First-principles data

When ScZrGeAs (Cmcm) is calculated with PET-OMAD, the rise of pressure for each kelvin at fixed volume and 300 K by a learned potential is 3.15 MPa/K.